Simulation summary

compound	symmetry	functional	result
C2 Ga1 Nb1	P63mc	DFT (PBEsol)	unit cell volume (8 atoms) 107.5 Å³; volume per atom 13.44 Å³
I1 O1 Pu1	P4/nmm	r2SCAN+D3(BJ)	cell volume V 146.6 Å³; number of formula units Z 2
Pd1 Ta8	I4/mmm	DFT (PBEsol)	volume of the unit cell (Z = 2) 311.2 Å³; volume per atom 17.29 Å³
La1 Mg1 Pd2 Zn2	P-3m1	DFT (r2SCAN)	unit-cell volume (6 atoms) 116.5 Å³; volume per atom 19.41 Å³
Hf1 Se4 V1	Pc	DFT (PBEsol)	cell volume V 257.6 Å³; number of formula units Z 2
Fe4 Ga1 V3	Pmmm	DFT (PBEsol)	unit cell volume (Z = 1) 90.83 Å³; volume per atom 11.35 Å³
Hf1 K2 Pb1 Te4	P2/m	PET-OMAD-S (machine-learned potential)	cell volume V 271.9 Å³; number of formula units Z 1
AlGaNAs	Pm	DFT (PBE)	unit cell volume (16 atoms) 274.1 Å³
Ge2 N2 O1	Cmc21	MACE-MPA-0 (machine-learned potential)	conventional cell volume (20 atoms) 283.1 Å³; volume per atom 14.16 Å³
BeHg6Te7	R3	PET-OMAD-S (machine-learned potential)	cell volume V (hexagonal axes) 1359 Å³; number of formula units Z 3
Ge5O6	P21/c	rev-vdW-DF2	volume of the unit cell (Z = 2) 313.5 Å³
As2 Ni4 Y1	P42/mnm	DFT (r2SCAN)	conventional cell volume 194.2 Å³; number of atoms in the cell 14; volume per atom 13.87 Å³